Simulation summary

With r2SCAN meta-GGA, we obtain for Ta2IrO6 (space group P-3m1) a volume of the unit cell of 93.53 Å³ and a number of atoms in the cell of 9.
With MACE-MPA-0 (machine-learned potential), we obtain for Pb3Sn2S5 (space group R-3m) a volume of the unit cell (hexagonal axes, Z = 3) of 789.7 Å³.
Calculations on tetragonal RuCa2N2 (space group I4/mmm, No. 139) with r2SCAN meta-GGA yield a volume of the unit cell of 159.7 Å³ and a number of atoms in the cell of 10.
Calculations on cubic SnRh7 (space group Fm-3m, No. 225) with r2SCAN meta-GGA yield a volume of the unit cell of 460.2 Å³ and a number of formula units Z of 4.
Calculations on monoclinic V3NbTa (space group Cm, No. 8) with HSE06 hybrid DFT yield a volume of the unit cell (Z = 2) of 151.5 Å³ and a volume per atom of 15.15 Å³.
With r2SCAN meta-GGA, we obtain for SrLaCu2Al12 (space group I4/mmm) a volume of the unit cell of 619.4 Å³, a number of formula units Z of 2 and a volume per atom of 19.36 Å³.
Calculations on rhombohedral VSc3O6 (space group R-3, No. 148) with r²SCAN+rVV10 yield a volume of the unit cell (hexagonal axes) of 683.4 Å³ and a number of atoms in the cell of 60.
With DFT-LDA, we obtain for alpha-PtO2 (space group P-3m1, No. 164) a volume of the unit cell (Z = 1) of 32.05 Å³ and a volume per atom of 10.68 Å³.
Calculations on rhombohedral Zn2Cd3SeTe4 (space group R3m, No. 160) with DFT (PBEsol) yield a volume of the unit cell (hexagonal axes) of 911.7 Å³ and a number of formula units Z of 3.
With SCAN, we obtain for tetragonal Pt2Ta (space group I4/mmm, No. 139) a volume of the unit cell (Z = 2) of 94.34 Å³.
With r²SCAN+rVV10, we obtain for trigonal Th2MgN3I (space group P-3m1, No. 164) a volume of the unit cell of 274.5 Å³ and a number of atoms in the cell of 14.
Calculations on tetragonal Nb2SrBaO6 (space group P4/mmm, No. 123) with r2SCAN meta-GGA yield a volume of the unit cell of 134.6 Å³, a number of formula units Z of 1 and a volume per atom of 13.46 Å³.
Calculations on Sr2Hg4AlInSi2 (space group C2) with r²SCAN+SOC yield a volume of the unit cell (20 atoms) of 473.5 Å³ and a volume per atom of 23.68 Å³.
Calculations on BiSc3O6 (space group P21/m) with r²SCAN+rVV10 yield a volume of the unit cell of 506.4 Å³ and a number of atoms in the cell of 40.
Calculations on trigonal Zn3Cd2BeTe6 (space group P3m1, No. 156) with DFT (PBEsol) yield a volume of the unit cell (12 atoms) of 346.9 Å³.
Calculations on LiSrPd (space group P4/nmm) with r2SCAN meta-GGA yield a volume of the unit cell (Z = 2) of 142.0 Å³ and a volume per atom of 23.66 Å³.